DFT results

Tl6MnCl8 (Fm-3m); r2SCAN+U+rVV10; formation energy from the elements -1.21 eV/atom
CuCo<sub>2</sub>S<sub>4</sub> (Fd-3m, No. 227); r2SCAN; reflectivity for light of wavelength 450 nm 42 %; reflectivity for light of wavelength 550 nm 47 %; reflectivity for light of wavelength 633 nm 45 %; reflectivity for light of wavelength 650 nm 44 %
FeGe (Immm, No. 71); r2SCAN; calculated density 7.37 g/cc; cohesive energy per atom 4.27 eV/atom; density of states at the Fermi level 0.428 per eV per atom
V<sub>2</sub>Cr<sub>2</sub>SiB<sub>6</sub>(131) slab (Cmmm, No. 65), no spin; r2SCAN; WF 4.72 eV
Mo<sub>2</sub>TiSiC<sub>4</sub> (P3m1, No. 156); r2SCAN; C33 345.9 GPa; C44 43.34 GPa; Voigt-Reuss-Hill Poisson ratio ν<sub>VRH</sub> 0.366; aggregate compressional wave velocity V<sub>P</sub> 7.386 km/s; transverse elastic wave velocity in the polycrystal 3.396 km/s; Debye temperature Θ<sub>D</sub> from the average sound velocity 494.9 K
Ba2Mg12Sn7 (P-3); r2SCAN; volume 26.5 Å³/atom
TiV<sub>3</sub>In<sub>2</sub>C<sub>2</sub> (P3m1, No. 156); r2SCAN; C<sub>11</sub> 273 GPa; C<sub>12</sub> 40.4 GPa; C<sub>13</sub> 91.7 GPa; C<sub>33</sub> 278 GPa; C<sub>44</sub> 108 GPa; C<sub>14</sub> 0.7 GPa
FePCl<sub>8</sub> (Pbcm, No. 57); r2SCAN+U+rVV10; a-axis hole mass m<sub>h</sub>,a 1.6 m_0
BaCo(SO<sub>4</sub>)<sub>2</sub> (P-1, No. 2), at 300 K; r2SCAN+U; ρc_v 1.98 MJ/(m³ K)
I4/mmm SrGa<sub>4</sub>(112) on P-3m1 HfSe<sub>2</sub>(0001); r2SCAN+rVV10 (remark: this method failed a lab check: work of separation); work of separation W<sub>sep</sub> 0.58 J/m²
Na<sub>2</sub>PaCl<sub>6</sub> (P4<sub>2</sub>/mnm, No. 136); r2SCAN+rVV10; average Na Bader charge 0.89 e; average Pa Bader charge 2.52 e; average Cl Bader charge -0.72 e
C<sub>8</sub>H<sub>8</sub>Cl<sub>2</sub>CoN<sub>2</sub>S<sub>2</sub> (C2/c, No. 15); HSE06; calculated direct band gap 2.95 eV
Nb2Pd5Pt5 (C2/m); r2SCAN; interband imaginary permittivity ε″ at 0.5 eV 84; interband imaginary permittivity ε″ at 0.75 eV 67; interband imaginary permittivity ε″ at 1 eV 53; interband imaginary permittivity ε″ at 1.25 eV 48; interband imaginary permittivity ε″ at 1.5 eV 47; interband imaginary permittivity ε″ at 2 eV 37
ordered Ba<sub>0.5</sub>Sr<sub>0.5</sub>Ge<sub>0.5</sub>Si<sub>1.5</sub> (Pnma, No. 62); HSE06; calculated band-gap energy 1.20 eV
Li2Ba2SbBi (P-6m2), (11-20) surface, 12.3 Å film; HSE06; mean nearest-neighbour distance 2.995 Å; film thickness (nucleus to nucleus) 9.929 Å; minimum interatomic distance 2.638 Å
Fm-3m CaF<sub>2</sub>(111) on P4<sub>2</sub>/mnm SnO<sub>2</sub>(100); r2SCAN+rVV10; work of separation W<sub>sep</sub> 1.15 J/m²; smallest cross-interface atomic separation 2.05 Å; interfacial dipole shift -1.22 eV
BiSb2Te4 (R-3m); vdW-DF3-opt2; magnetic moment 0.00 μ_B/atom
spinel FeCr<sub>2</sub>O<sub>4</sub>; vdW-DF2; cell parameter a 8.546 Å [lab value: a = 8.377 Å (cubic spinel, 298 K)]
LaScIr<sub>4</sub> (F-43m, No. 216); r2SCAN; unscreened Drude ħω_p 2.30 eV; lowest bulk plasmon energy 12.84 eV; plasmonic quality factor −ε<sub>1</sub>/ε<sub>2</sub> at 633 nm 0.45; fraction of incident sunlight absorbed by an opaque specimen 32 %; daylight transmittance of a 10 nm film 12 %; average interband dielectric loss factor ε″ over the 800–2500 nm band 65
amorphous Si2N2O, F on O's site; HSE06 (remark: this method failed its lab check in oxides; a learned potential made the glass); standard deviation of the (+1/0) charge transition level above the VBM across sites 0.68 eV
ordered LaSb<sub>0.5</sub>P<sub>0.5</sub> (P4/mmm, No. 123); r2SCAN+rVV10; volume 31.4 Å³/atom
ScAu<sub>2</sub>Zn<sub>2</sub> (I4/mmm, No. 139); r2SCAN; wavelength of the reflectance dip 510 nm; reflectivity at the bottom of the spectral dip 53 %
Cs<sub>2</sub>U<sub>2</sub>W<sub>2</sub>O<sub>13</sub> (P-1, No. 2); r2SCAN; ratio of bulk to shear moduli (K/G) 2.00; longitudinal sound velocity 3.09 km/s; S-wave velocity V<sub>S</sub> 1.69 km/s; mean sound velocity v<sub>m</sub> 1.88 km/s; Debye temperature T<sub>D</sub> 210 K; κ<sub>min</sub> 0.50 W/(m K)
PbFe<sub>2</sub>V<sub>2</sub>O<sub>8</sub>F<sub>2</sub> (C2/m, No. 12); r2SCAN+U; Fe-site μ<sub>spin</sub> magnitude (incl. SOC) 4.02 μB
C<sub>6</sub>H<sub>6</sub>N<sub>4</sub>O<sub>3</sub>Pb (P2<sub>1</sub>/c, No. 14); r2SCAN+rVV10; m<sub>e</sub>* 6.90 m_0
MgYPd(001) slab (Pnma, No. 62), 4.3 Å film; HSE06 (remark: doubtful: it includes the strain energy of another functional's geometry); surface energy per unit area 0.97 J/m²
BePdO<sub>3</sub> (R-3c, No. 167); r2SCAN; formation energy from the elements -1.32 eV/atom
crystalline Ti<sub>3</sub>Zn gate on a-ZrO<sub>2</sub>; r2SCAN (remark: a learned potential made the glass); separated-electrode WF 3.823 eV; rigid work of separation 4.761 J/m²
ScCo<sub>4</sub>Ru (F-43m, No. 216); r2SCAN + spin-orbit coupling; local orbital moment on Sc for spin quantisation along the a axis -0.018 μB; local orbital moment on Co for spin quantisation along the a axis 0.085 μB; local orbital moment on Ru for spin quantisation along the a axis 0.071 μB
Li2ZnCl4 (Pnma); r2SCAN; average Li Bader charge 0.92 e; average Zn Bader charge 1.17 e; average Cl Bader charge -0.75 e
Si<sub>2</sub>C<sub>3</sub> (C2/m, No. 12), +2% uniaxial strain along [100], other dimensions held; PBEsol+D3(BJ); m<sub>e</sub>* 0.55 m_0
ordered CdTe<sub>0.75</sub>Se<sub>0.25</sub> (R3m, No. 160), Vac<sub>Se</sub> defect; r2SCAN+rVV10 with HSE06 band edges (remark: further charges may be stable); (2+/0) level relative to the valence band maximum 0.65 eV; (2+/0) level's depth below the conduction band minimum 0.55 eV